First-principles data

Ge2 S1 Se3 Sn2 [Cm, #8] | SG4 (remark: doubtful: it relaxed to a cell whose proportions differ from the given one's by over 8%) | unit-cell volume 365.9 Å³ | number of atoms in the cell 16 | volume per atom 22.87 Å³
Ge1 Sc4 Te4 [C2/m, #12] | PET-MAD-S 1.6 (machine-learned potential) | cell volume 484.9 Å³ | number of atoms in the cell 18 | volume per atom 26.94 Å³
Cu1 Hg1 O4 Pt1 [Imma, #74] | r2SCAN+U | cell volume V 350.3 Å³ | number of atoms in the cell 28 | volume per atom 12.51 Å³
SiGe [Cm] | PET-OMat-S (machine-learned potential) | conventional cell volume 263.3 Å³ | number of atoms in the cell 12
Gd1 Hf6 O16 Ta1 [P1, #1] | r2SCAN meta-GGA | cell volume V 283.0 Å³ | number of formula units Z 1
Sc₂O₃ (scandia) [C2/m, #12] | r2SCAN0 | unit-cell volume (20 atoms) 237.8 Å³ | volume per atom 11.89 Å³
Cl6 H1 Rb1 Ru1 [P1̄, #2] | r2SCAN+rVV10 | unit-cell volume 209.2 Å³ | number of atoms in the cell 9 | volume per atom 23.25 Å³
F6 Mo1 Ni1 [R3̄, #148] | r2SCAN meta-GGA | volume of the unit cell (hexagonal axes) 302.1 Å³ | number of formula units Z 3
As2 Au15 Ba2 [R3̄m, #166] | r2SCAN meta-GGA | unit cell volume (hexagonal axes) 1186 Å³ | number of atoms in the cell 57
Be2 S1 Se4 Zn3 [R3m, #160] | SevenNet-0 (machine-learned potential) | volume of the unit cell (hexagonal axes) 615.5 Å³ | number of atoms in the cell 30
C1 N2 Re7 [Amm2, #38] | r2SCAN meta-GGA | volume of the unit cell 706.2 Å³ | number of atoms in the cell 60
BaCa4Te3Se2 [Cm] | r2SCAN+D4 | cell volume V 633.1 Å³ | number of formula units Z 2
RhCuAl2 [P4/mmm] | MACE-MPA-0 (machine-learned potential) | unit cell volume 53.37 Å³ | number of formula units Z 1
Au1 Mg4 Pd1 Pt2 [R3̄m, #166] | PET-OMat-S (machine-learned potential) | unit-cell volume (hexagonal axes) 394.6 Å³ | number of formula units Z 3
S1 Se1 Te1 Zn3 [Cm, #8] | DFT (PBE) | unit-cell volume 290.6 Å³ | number of atoms in the cell 12
ilmenite magnesium titanate | PET-OMAD-S (machine-learned potential) | cell volume V (hexagonal axes, Z = 6) 305.8 Å³
Li2NiH4 [I4/mmm] | DFT (PBE) | unit-cell volume 116.5 Å³ | number of formula units Z 2
alpha′-Ag₃In | MS2 | volume of the unit cell (4 atoms) 70.88 Å³
RbNaAuBr4 [Pmmm] | MACE-MPA-0 (machine-learned potential) | cell volume V (Z = 1) 251.9 Å³
Ga1 Ge2 Sc1 Te5 [P3m1, #156] | rev-vdW-DF2 | unit-cell volume 250.4 Å³ | number of atoms in the cell 9 | volume per atom 27.82 Å³
ZnTe (zinc telluride) | PET-OMAD-S+D3(BJ) (machine-learned potential) | unit cell volume 215.8 Å³ | number of formula units Z 4
Mo1 Nb2 Ru1 [P4/mmm, #123] | r2SCAN meta-GGA | cell volume 64.76 Å³ | number of formula units Z 1 | volume per atom 16.19 Å³
Pu3NH5 [C2/c] | r2SCAN meta-GGA | conventional cell volume (36 atoms) 469.4 Å³
BiVO₄ (BVO) [P2₁/m, #11] | r2SCAN+D4 | cell volume 175.9 Å³ | number of formula units Z 2 | volume per atom 14.66 Å³